Calculated properties

HSE06 predicts that SrBa$_2$Cl$_6$ (space group P-62m) has a bulk modulus of 37 GPa. r²SCAN predicts that RuNi$_2$Ta (space group I4/mmm) has a sizes of spin moments (with spin-orbit coupling, Ni) of 0.48 μB, a sizes of spin moments (with spin-orbit coupling, Ru) of 0.42 μB and a net spin moment (with spin-orbit coupling) of 1.14 μB per formula unit. SevenNet-0 (machine-learned potential) gives Li$_2$RbSb (space group Amm2) an energy of formation of -0.5 eV/atom. r²SCAN gives AgNiLa$_6$ (space group I4/mmm) a shear modulus of 15.8 GPa, a Young's modulus of 41.4 GPa, a Poisson ratio of 0.31, a density of 6.56 g/cm³, a hydrostatic bulk modulus of 35.5 GPa and a universal anisotropy index of 0.32. r²SCAN predicts that PuLa$_3$S$_4$ (space group C2/m) has a resistivity times mean free path along worst axis of 48.4 ×10⁻¹⁶ Ω m². r²SCAN predicts that In$_2$Ga$_2$P$_3$Bi (space group Cmm2) (remark: without LO-TO splitting) has a top optical phonon of 317 cm-1. r²SCAN gives the Ni$_3$Zr$_3$Sb$_4$ (110) surface (space group I-43d) an adsorption energy of whole CH4 in r2SCAN of -0.29 eV. r²SCAN + SOC gives holes in OsSi2 (space group C2/m) (remark: The undoped crystal's own electrons and holes change the coefficient by 10 μV/K or more up to 10²⁰ per cm³ at 300 K, up to 10²⁰ at 600 K and up to 10²¹ at 900 K, and the second set's often at heavier doping and lower temperature too. Those values hang on the overlap, and on giving electrons and holes the same relaxation time. HSE06 gives these bands a gap of 0.24 eV) a Seebeck coefficient at 300 K (doping 1e+18 per cm³) of 42 μV/K, a Seebeck coefficient at 300 K (doping 1e+19 per cm³) of 43 μV/K, a Seebeck coefficient at 300 K (doping 1e+20 per cm³) of 53 μV/K and a Seebeck coefficient at 300 K (doping 1e+21 per cm³) of 40 μV/K. r²SCAN predicts that neutral V$_\text{Mg}$ in AgMg$_3$Ba$_2$Ge$_4$ (space group P-4m2) (2g site at (0, 0.5, 0.63), under Mg-rich conditions) has a unrelaxed formation energy of 1.62 eV and a change of net moment of 0.0 μB. HSE06 predicts that a neutral O interstitial in PdPtGe (space group P4/nmm) (24-atom cell) has a density of states within about 0.4 eV of the Fermi level of 0.164 states/eV per atom. r²SCAN predicts that Mn2RhAu (space group Pmmm) has a nearest neighbours (Mn–Mn) of 2.65 Å, a nearest neighbours (Mn–Rh) of 2.67 Å and a nearest neighbours (Mn–Au) of 2.77 Å. r²SCAN+rVV10 with HSE06 band edges predicts that P6/mmm ThNi2(10-11) on Pnnm RuAs2(010) (remark: this method failed a lab check: a barrier's change between two metals on one substrate) has an electron barrier of 0.03 eV and a hole barrier of 0.97 eV.